| formula | symmetry | functional | result |
|---|---|---|---|
| SnSr6O8 | Fm-3m | r2SCAN | unit-cell volume 1041 Å³; number of formula units Z 4; volume per atom 17.35 Å³ |
| BeCuCs2F6 | P21/m | r2SCAN | unit-cell volume 350.0 Å³; number of atoms in the cell 20; volume per atom 17.50 Å³ |
| CaSr | P4/mmm | PBEsol+U | unit-cell volume 92.22 Å³; number of atoms in the cell 2 |
| GeSc2Te4 | I-4m2 | r2SCAN | unit-cell volume (Z = 2) 408.4 Å³ |
| Ga3InSe4 | P3m1 | PET-OMat-S+D3(BJ) (machine-learned potential) | unit-cell volume 205.3 Å³; number of atoms in the cell 8 |
| HgMgGe2P4 | I-4 | r2SCAN | unit-cell volume (16 atoms) 354.3 Å³; volume per atom 22.14 Å³ |
| AlTaO4 (aluminum orthotantalate) | I41md | HSE06 | unit-cell volume 247.0 Å³; number of atoms in the cell 24 |
| Mo2N | I41/amd | LDA | unit-cell volume 139.0 Å³; number of formula units Z 4 |
| PbBOF3 | P21 | r2SCAN | unit-cell volume (12 atoms) 140.8 Å³ |
| SnGe2SiO8 | Pm | PBE | unit-cell volume 119.7 Å³; number of formula units Z 1; volume per atom 9.972 Å³ |
| TlPd2Y5 | P4/mmm | r2SCAN | unit-cell volume (Z = 1) 206.4 Å³ |
| K2LiBiCl6 | P4/mmm | PBEsol+D3(BJ) | unit-cell volume (Z = 1) 288.2 Å³; volume per atom 28.82 Å³ |
| V2BiTaO10 | Pm | PBE | unit-cell volume 196.6 Å³; number of atoms in the cell 14 |
| MgBa2F6 | I4/mmm | r2SCAN | unit-cell volume (18 atoms) 264.9 Å³ |
| Hg4CdMg2S7 | R3m | PET-MAD-S 1.6+D3(BJ) (machine-learned potential) | unit-cell volume (hexagonal axes) 1035 Å³; number of atoms in the cell 42 |
| M'-YTaO4 | P2/c | PET-OMat-S (machine-learned potential) | unit-cell volume 151.3 Å³; number of formula units Z 2 |
| Sn5MgN4 | P-3m1 | r²SCAN+rVV10 | unit-cell volume 1290 Å³; number of formula units Z 8 |
| MnClF | P4/mmm | r²SCAN+rVV10 | unit-cell volume (3 atoms) 53.19 Å³ |
| Cd2Rb2H4ClF | I4/mmm | rVV10 | unit-cell volume (20 atoms) 363.2 Å³; volume per atom 18.16 Å³ |
| CdMg2F6 | P42/mnm | r2SCAN | unit-cell volume (18 atoms) 218.9 Å³ |
| AlMo2TaB4 | Pmmm | r2SCAN | unit-cell volume (8 atoms) 82.56 Å³ |
| SnSiO4 | P21 | PBEsol | unit-cell volume (12 atoms) 214.9 Å³ |
| Li2SrMg2Pt | P-3m1 | r2SCAN | unit-cell volume (18 atoms) 432.4 Å³ |
| Ti5Fe7O18 | P1 | r2SCAN | unit-cell volume (Z = 1) 308.7 Å³ |